Calculated properties

Task: estimate the PBEsol+DMFT at 600 K result for CaFe2O4 (space group C2/c) (double counting: following, kelvin: 600).
Answer: magnetic-ion character at the poorer band edge in DMFT, set to 0 if gapless or if a wide band determines the gap 47 %

Q: What does PBEsol+DMFT at 600 K with a fixed double counting give for Ni2FeMnSb2 (space group P-4m2, No. 115) (double counting: fixed, kelvin: 600)?
A: The magnetic-ion character at the poorer band edge in DMFT, set to 0 if gapless or if a wide band determines the gap is 0.0 %.

Q: What does PBEsol+DMFT at 600 K give for spinel MnLi2Cl4 (double counting: following, kelvin: 600)?
A: The magnetic-ion character at the poorer band edge in DMFT, set to 0 if gapless or if a wide band determines the gap is 49 % and the site-averaged persistent magnetic moment μ_Mn in DMFT is 4.9 Bohr magnetons.

Task: estimate the PBEsol+DMFT at 600 K with a fixed double counting result for LiNi2Si (space group Fm-3m).
Answer: magnetic-ion character at the poorer band edge in DMFT, set to 0 if gapless or if a wide band determines the gap 0.0 %

Task: estimate the PBEsol+DMFT at 600 K result for GaMnKAs2 (space group I-4m2, No. 119) (double counting: following, kelvin: 600).
Answer: magnetic-ion character at the poorer band edge in DMFT, set to 0 if gapless or if a wide band determines the gap 0.0 %

Task: estimate the PBEsol+DMFT at 600 K with a fixed double counting result for CoNa2S2 (space group Ibam, No. 72) (double counting: fixed, kelvin: 600).
Answer: magnetic-ion character at the poorer band edge in DMFT, set to 0 if gapless or if a wide band determines the gap 0.0 %

Q: What does PBEsol+DMFT at 600 K give for YFe(BO3)2 (space group R32) (double counting: following, kelvin: 600)?
A: The magnetic-ion character at the poorer band edge in DMFT, set to 0 if gapless or if a wide band determines the gap is 44 %.

Q: What does PBEsol+DMFT at 600 K with a fixed double counting give for IrMnAs (space group Pnma, No. 62) (double counting: fixed, kelvin: 600)?
A: The magnetic-ion character at the poorer band edge in DMFT, set to 0 if gapless or if a wide band determines the gap is 0.0 %.

Task: estimate the PBEsol+DMFT at 600 K with a fixed double counting result for Co4N (space group Pm-3m) (double counting: fixed, kelvin: 600).
Answer: magnetic-ion character at the poorer band edge in DMFT, set to 0 if gapless or if a wide band determines the gap 0.0 % and site-averaged persistent magnetic moment μ_Co in DMFT 0.9 Bohr magnetons

Q: What does PBEsol+DMFT at 600 K give for brannerite-type MnV2O6 (space group C2/m) (double counting: following, kelvin: 600)?
A: The magnetic-ion character at the poorer band edge in DMFT, set to 0 if gapless or if a wide band determines the gap is 1 % and the site-averaged persistent magnetic moment μ_Mn in DMFT is 4.8 Bohr magnetons.

Q: What does PBEsol+DMFT at 600 K give for CrMnF5 (space group C2/c, No. 15)?
A: The magnetic-ion character at the poorer band edge in DMFT, set to 0 if gapless or if a wide band determines the gap is 87 % and the site-averaged persistent magnetic moment μ_Mn in DMFT is 4.9 Bohr magnetons.